DFT results

Calculations on CrGe4 (Pmma, orthorhombic) with r2SCAN meta-GGA yield a volume of 20.8 Å³ per atom.